Task: estimate the r2SCAN+rVV10 result for a film of tetragonal Sr₄As₂O(001) on cubic Sc₂O₃(100).
Answer: work of interfacial separation 1.55 J m⁻², d_min (film–substrate) 2.34 Å and interface dipole 1.74 eV

Q: What does r2SCAN+rVV10 give for a film of tetragonal Bi₂O₂Se(112) on hexagonal K₃As(10-10)?
A: The work of interfacial separation is 0.86 J m⁻² and the d_min (film–substrate) is 2.50 Å.

Task: estimate the r2SCAN+rVV10 result for a film of β-K₂SO₄(001) on monoclinic TaON(11-1).
Answer: work of interfacial separation 0.616 J m⁻², d_min (film–substrate) 2.18 Å and interface dipole -2.41 eV

Task: estimate the r2SCAN+rVV10 result for Cmcm CaAg(010) on Fm-3m LiF(100) (remark: this method failed a lab check: work of separation).
Answer: work of interfacial separation 0.295 J m⁻²

Q: What does r2SCAN+rVV10 give for a film of rock-salt TbN(100) on hexagonal MoSe₂(0001)?
A: The work of interfacial separation is 0.613 J m⁻², the d_min (film–substrate) is 3.16 Å and the interface dipole is -1.10 eV.

Q: What does r2SCAN+rVV10 give for Fm-3m BaF2(110) on P42/mnm GeO2(110)?
A: The work of interfacial separation is 0.831 J m⁻², the d_min (film–substrate) is 1.80 Å and the interface dipole is -2.42 eV.

Q: What does r2SCAN+rVV10 give for a film of fcc Au(111) on orthorhombic SrCO₃(001) (remark: this method failed a lab check: work of separation)?
A: The work of interfacial separation is 0.458 J m⁻².

Q: What does r2SCAN+rVV10 give for a film of cubic BaF₂(110) on scheelite-type HfGeO₄(112)?
A: The work of interfacial separation is 0.865 J m⁻², the d_min (film–substrate) is 1.83 Å and the interface dipole is -2.45 eV.

Q: What does r2SCAN+rVV10 give for Cm InGa3N4(010) [wurtzite (11-20)] on R-3 CrCl3(0001)?
A: The work of interfacial separation is 0.289 J m⁻², the d_min (film–substrate) is 3.03 Å and the interface dipole is 0.196 eV.

Task: estimate the r2SCAN+rVV10 result for Sn(100) on GaN(11−20) (wurtzite structure) (remark: this method failed its lab check).
Answer: work of separation (WoS) 1.07 J m⁻² and interfacial work of adhesion (bounded above by 2γ of the metal) 1.07 J m⁻²

Q: What does r2SCAN+rVV10 give for a film of cubic BeSe(110) on orthorhombic BaTiO₃(100), coincidence cell 2?
A: The work of interfacial separation is 0.665 J m⁻², the d_min (film–substrate) is 1.52 Å and the interface dipole is 1.01 eV.

Q: What does r2SCAN+rVV10 give for F-43m AlP(110) on F-43m ZnS(110)?
A: The work of interfacial separation is 1.89 J m⁻², the d_min (film–substrate) is 2.31 Å and the interface dipole is 0.124 eV.

Task: estimate the r2SCAN+rVV10 result for a film of cubic ScSe(100) on defect chalcopyrite ZnAl₂Te₄(100) (remark: this method failed a lab check: work of separation).
Answer: work of interfacial separation 0.35 J m⁻²

Q: What does r2SCAN+rVV10 give for R3m MoS2(0001) on P63mc AlN(0001)A?
A: The work of interfacial separation is 0.81 J m⁻², the d_min (film–substrate) is 2.56 Å and the interface dipole is 0.54 eV.

Q: What does r2SCAN+rVV10 give for a film of orthorhombic ZnSb(100) on orthorhombic Sb₂S₃(101)?
A: The work of interfacial separation is 0.22 J m⁻², the d_min (film–substrate) is 2.40 Å and the interface dipole is 0.18 eV.

Task: estimate the r2SCAN+rVV10 result for P4/mbm Ta3B2(111) on R3m InSe(0001) (remark: this method failed a lab check: work of separation).
Answer: work of interfacial separation 1.89 J m⁻²

Task: estimate the r2SCAN+rVV10 result for a film of cubic LaPb₃(100) on cubic FeNi₃(100).
Answer: work of interfacial separation 2.98 J m⁻², d_min (film–substrate) 2.71 Å and Φ(film) − Φ(substrate) -1.42 eV

Q: What does r2SCAN+rVV10 give for Ce(001)/ZrO2-terminated BaZrO₃(001) (cubic perovskite structure) (remark: this method failed a lab check: a work of adhesion's change between two substrates)?
A: The work of separation (WoS) is 1.53 J m⁻², the interfacial work of adhesion (bounded above by 2γ of the metal) is 1.53 J m⁻² and the contact angle (CA) is 87.2 °.

Q: What does r2SCAN+rVV10 give for Pm-3m PrMg(111) on R-3m Bi2Se3(0001) (remark: this method failed a lab check: work of separation)?
A: The work of interfacial separation is 2.95 J m⁻².

Q: What does r2SCAN+rVV10 give for a film of rhombohedral GeSb₂Te₄(0001) on orthorhombic AgCu₂PS₄(010)?
A: The work of interfacial separation is 0.282 J m⁻², the d_min (film–substrate) is 3.53 Å and the interface dipole is -0.0306 eV.

Task: estimate the r2SCAN+rVV10 result for Rh(111)/TiSi(110) (FeB structure) (remark: this method failed its lab check).
Answer: work of separation (WoS) 4.51 J m⁻², interfacial work of adhesion (bounded above by 2γ of the metal) 4.51 J m⁻² and contact angle (CA) 46 °

Q: What does r2SCAN+rVV10 give for Cu(111)/WO₃(010) (monoclinic tungsten trioxide structure) (remark: this method failed a lab check: a work of adhesion's change between two substrates)?
A: The work of separation (WoS) is 0.780 J m⁻², the interfacial work of adhesion (bounded above by 2γ of the metal) is 0.777 J m⁻² and the contact angle (CA) is 126 °.

Q: What does r2SCAN+rVV10 give for a film of cubic BAs(110) on half-Heusler HoAuSn(110)?
A: The work of interfacial separation is 1.67 J m⁻², the d_min (film–substrate) is 2.45 Å and the interface dipole is 0.88 eV.

Task: estimate the r2SCAN+rVV10 result for a film of tetragonal Ir₃Si(001) on pyroxene-type BiGaO₃(001) (remark: this method failed a lab check: work of separation).
Answer: work of interfacial separation 1.86 J m⁻²